[r²SCAN] Ca4Au3Sn (R-3m): E_above_hull = 22 meV atom⁻¹, E_coh = 3.54 eV/atom, electronic density of states at the Fermi level N(E_F) = 0.35 per eV per atom, bare electronic specific heat coefficient γ = 6.56 mJ/(mol K²), theoretical density = 7.33 g cm⁻³, ΔE_f with SOC = -0.804 eV/atom
[r²SCAN] TiFeAl5 (P4/mmm, #123): E_above_hull = 42 meV atom⁻¹, E_coh = 4.22 eV/atom, electronic density of states at the Fermi level N(E_F) = 0.42 per eV per atom, bare electronic specific heat coefficient γ = 6.86 mJ/(mol K²), theoretical density = 3.69 g cm⁻³
[r²SCAN] NbCoRuZn (F-43m, #216): E_above_hull = 25 meV atom⁻¹, E_coh = 4.96 eV/atom, electronic density of states at the Fermi level N(E_F) = 0.20 per eV per atom, bare electronic specific heat coefficient γ = 1.92 mJ/(mol K²), theoretical density = 9.63 g cm⁻³
[r²SCAN] Ni8SbAs2 (C2/m, #12): E_above_hull = 22 meV atom⁻¹, E_coh = 4.30 eV/atom, electronic density of states at the Fermi level N(E_F) = 0.44 per eV per atom, bare electronic specific heat coefficient γ = 11.6 mJ/(mol K²), theoretical density = 9.19 g cm⁻³, ΔE_f with SOC = -0.162 eV/atom
[r²SCAN] KRu2P2 (I4/mmm, #139): E_above_hull = 0.0 meV atom⁻¹, E_coh = 4.78 eV/atom, electronic density of states at the Fermi level N(E_F) = 0.43 per eV per atom, bare electronic specific heat coefficient γ = 5.10 mJ/(mol K²), theoretical density = 4.98 g cm⁻³
[r2SCAN+rVV10] NiFeSe2 (P-4m2, #115): E_above_hull = 31 meV atom⁻¹, E_coh = 4.15 eV/atom, electronic density of states at the Fermi level N(E_F) = 0.70 per eV per atom, bare electronic specific heat coefficient γ = 6.64 mJ/(mol K²), theoretical density = 5.88 g cm⁻³
[r²SCAN] Hf5Rh6Au (Immm): E_above_hull = 17 meV atom⁻¹, E_coh = 6.55 eV/atom, electronic density of states at the Fermi level N(E_F) = 0.49 per eV per atom, bare electronic specific heat coefficient γ = 13.8 mJ/(mol K²), theoretical density = 14.03 g cm⁻³, ΔE_f with SOC = -0.902 eV/atom
[r²SCAN] Sr4ZnTi3O12 (Im-3m, #229): E_above_hull = 78 meV atom⁻¹, E_coh = 5.83 eV/atom, electronic density of states at the Fermi level N(E_F) = 0.33 per eV per atom, bare electronic specific heat coefficient γ = 15.8 mJ/(mol K²), theoretical density = 5.18 g cm⁻³
[r²SCAN] ordered Ba0.5Ca0.5Zn (P4/mmm, #123): E_above_hull = 59 meV atom⁻¹, E_coh = 1.94 eV/atom, electronic density of states at the Fermi level N(E_F) = 0.75 per eV per atom, bare electronic specific heat coefficient γ = 3.52 mJ/(mol K²), theoretical density = 4.43 g cm⁻³
[r²SCAN] NaAc2PtO6 (P2_1/c, #14): E_above_hull = 0.0 meV atom⁻¹, E_coh = 5.49 eV/atom, electronic density of states at the Fermi level N(E_F) = 0.41 per eV per atom, bare electronic specific heat coefficient γ = 9.8 mJ/(mol K²), theoretical density = 9.10 g cm⁻³, ΔE_f with SOC = -2.415 eV/atom
[r²SCAN] V2Ru3Ir3 (Pm, #6): E_above_hull = 3 meV atom⁻¹, E_coh = 6.57 eV/atom, electronic density of states at the Fermi level N(E_F) = 0.89 per eV per atom, bare electronic specific heat coefficient γ = 16.80 mJ/(mol K²), theoretical density = 14.99 g cm⁻³, ΔE_f with SOC = -0.376 eV/atom
[r²SCAN] Co2NbIn (Fm-3m, #225): E_above_hull = 0.0 meV atom⁻¹, E_coh = 4.70 eV/atom, electronic density of states at the Fermi level N(E_F) = 0.21 per eV per atom, bare electronic specific heat coefficient γ = 1.96 mJ/(mol K²), theoretical density = 9.34 g cm⁻³
[r²SCAN] SrIn (Pmma, #51): E_above_hull = 21 meV atom⁻¹, E_coh = 2.64 eV/atom, electronic density of states at the Fermi level N(E_F) = 0.45 per eV per atom, bare electronic specific heat coefficient γ = 2.10 mJ/(mol K²), theoretical density = 5.09 g cm⁻³
[r²SCAN] Sc4FeIr (C2/c): E_above_hull = 137 meV atom⁻¹, E_coh = 5.02 eV/atom, electronic density of states at the Fermi level N(E_F) = 0.79 per eV per atom, bare electronic specific heat coefficient γ = 11.10 mJ/(mol K²), theoretical density = 5.94 g cm⁻³, ΔE_f with SOC = -0.368 eV/atom
[r²SCAN] ordered Ba0.5Sr0.5Mg3 (Amm2, #38): E_above_hull = 110 meV atom⁻¹, E_coh = 1.75 eV/atom, electronic density of states at the Fermi level N(E_F) = 0.71 per eV per atom, bare electronic specific heat coefficient γ = 6.68 mJ/(mol K²), theoretical density = 2.40 g cm⁻³
[r²SCAN] Fe3Zn2 (P-1): E_above_hull = 43 meV atom⁻¹, E_coh = 3.36 eV/atom, electronic density of states at the Fermi level N(E_F) = 0.43 per eV per atom, bare electronic specific heat coefficient γ = 5.05 mJ/(mol K²), theoretical density = 7.93 g cm⁻³